Calculated properties

Sc$_5$Rh$_2$ (space group C2/c, no. 15); DFT (r2SCAN); bulk modulus B 82 GPa
BaHfN$_2$ (space group P4/nmm, no. 129); DFT (PBEsol); bulk modulus B 115 GPa
Ba4CaMo3O12 (space group Immm); r2SCAN+U; bulk modulus B 145 GPa
C$_{14}$H$_{11}$N$_2$O$_{11}$Tb (space group P$\bar{1}$, no. 2); r2SCAN+rVV10; bulk modulus B 29 GPa
Mg$_3$Ga$_6$Al (space group Immm, no. 71); DFT (r2SCAN); bulk modulus B 58 GPa
CaYV$_2$O$_6$ (space group Pc, no. 7); r2SCAN+U; bulk modulus B 190 GPa
ZrAlC$_2$ (space group P4/mmm, no. 123); hybrid DFT (HSE06); bulk modulus B 191 GPa
Y$_2$RhPd (space group Fm$\bar{3}$m, no. 225); DFT (r2SCAN); bulk modulus B 106 GPa